- Mo3Mn3B8 (Pmm2): r2SCAN meta-GGA attenuation length at a wavelength of 30.4 nm from time-dependent DFT 13.2 nm, attenuation length at a wavelength of 58.4 nm from time-dependent DFT 6.2 nm, TD-DFT reflectivity R at λ = 30.4 nm 1.21 %, TD-DFT reflectivity R at λ = 58.4 nm 37.2 %